First-principles data

Crystal; Space group; Method; Remark; Result
BaSrBi2Sb2; No. 8; PET-OMAD-S (machine-learned potential); -; "unit cell volume 422.3 Å³; number of formula units Z 2"
Hf4VRu; No. 123; DFT (PBEsol); not the ground state; unit cell volume (Z = 1) 110.2 Å³